First-principles data

According to r2SCAN, monoclinic TiGe5 in P2_1/m has a unit-cell volume of 1464 Å³ and a number of atoms in the cell of 72.
At the BEEF-vdW level, orthorhombic InAl3N2As2 in Cmm2 shows a unit-cell volume of 279.1 Å³ and a number of atoms in the cell of 16.
At the PBEsol level, rhombohedral In2Ga2Al3As7 in R3m shows a unit-cell volume (hexagonal axes, Z = 3) of 1022 Å³.
At the r2SCAN+rVV10 level, orthorhombic dichromium pentoxide in Pmmn shows a unit-cell volume of 175.8 Å³ and a number of formula units Z of 2.
According to PET-OMat-S (machine-learned potential), orthorhombic NbAlB4 in Pmmm has a unit-cell volume (Z = 1) of 53.78 Å³.
According to r2SCAN, CsInI2 in C2/c has a unit-cell volume of 831.4 Å³, a number of atoms in the cell of 16 and a volume per atom of 51.96 Å³.
At the PBEsol level, hexagonal ScCuSiH in P-6m2 shows a unit-cell volume (4 atoms) of 48.04 Å³.
At the PET-OMat-S (machine-learned potential) level, Mn2Rh3Sb in P-3m1 shows a unit-cell volume of 91.11 Å³, a number of formula units Z of 1 and a volume per atom of 15.18 Å³.
At the r2SCAN level, Al5O6(BO3) in Cmc21 shows a unit-cell volume (Z = 4) of 655.2 Å³ and a volume per atom of 10.92 Å³.
According to optB88-vdW, rhombohedral Bi2SSeTe in R3m has a unit-cell volume (hexagonal axes) of 467.2 Å³ and a number of formula units Z of 3.
According to PBEsol, orthorhombic LaThPt4Si4 in Cmmm has a unit-cell volume (20 atoms) of 354.5 Å³.
At the PBE level, Ba2RuSnO6 in P4/mmm (remark: doubtful) shows a unit-cell volume of 140.2 Å³ and a number of formula units Z of 1.